Simulation summary

ordered PtGe0.5Si0.5 (Pmn21); AM05; cell volume (8 atoms) 123.3 Å³
FeCoNi2B4 (Pm); r2SCAN meta-GGA; unit-cell volume 61.93 Å³; number of atoms in the cell 8
Cs4As2O5 (Cm); r2SCAN+rVV10; unit cell volume 537.2 Å³; number of formula units Z 2
Ag (Fm-3m); EAM (force field); unit cell volume (4 atoms) 68.43 Å³
Cs2CuAuI6 (I4/mmm); PET-OMat-S+D3(BJ) (machine-learned potential); volume of the unit cell (Z = 2) 784.2 Å³; volume per atom 39.21 Å³
RbMnSn3O8 (Cm); PBE+U; unit cell volume 361.7 Å³; number of atoms in the cell 26; volume per atom 13.91 Å³
GdTaSi (I4/mmm); r2SCAN meta-GGA; conventional cell volume (Z = 4) 252.1 Å³
Mg2BC (P63/mmc); r2SCAN+rVV10; conventional cell volume (Z = 2) 91.60 Å³